First-principles data

Q: What does MVS give for scandium aluminate (space group R3c)?
A: The reciprocal of the direction-averaged inverse hole effective mass is 1.125 m_0.

Q: What does MS-PBEl give for Heusler ZrRu2Sn (-1% (001) biaxial strain)?
A: The strain energy is 4.495 meV/atom and the mean in-plane normal stress in the tension-positive convention is -4.085 GPa.